Calculated properties

1. RbMgSb (P-6m2): r²SCAN+rVV10 total magnetic moment 0.00 μB/formula unit
2. LaMo6Se8 (R-3): DFT-r2SCAN (remark: the magnetic order is undecided) total magnetic moment 0.69 μB per formula unit
3. Sr3Cr2S8 (R-3m): DFT-HSE06 (remark: another spin order may be lower) total spin moment 2.00 μB per formula unit
4. Gd2Ni8SiGe (Immm): DFT-r2SCAN (remark: another spin order may be lower) net magnetic moment per formula unit 14.20 μB
5. Cu2ZnSiS4 (Pc): DFT-r2SCAN net moment per formula unit 0.00 μB
6. Fe6Co4NiPt (C2/m): DFT-PBE (remark: another spin order may be lower) net moment per formula unit 25.26 μB
7. Heusler TiFe2Ga: r²SCAN+SOC (remark: doubtful) net magnetic moment 3.68 μB/formula unit
8. Ge2V2O5 (P-3m1): DFT-r2SCAN (remark: another spin order may be lower) total magnetic moment per formula unit 2.38 μB
9. BaRe3N6 (P-62m): DFT-r2SCAN magnetic moment 0.00 μB per formula unit
10. kappa-Fe3AlC (Pm-3m): DFT-PBEsol total spin moment 2.96 μB/formula unit
11. Ca3Rh2Bi3 (Cmcm): DFT-PBEsol net magnetic moment 0.00 μB per formula unit
12. Hf3SnC (Cmcm): r²SCAN+rVV10 net moment 0.00 μB/formula unit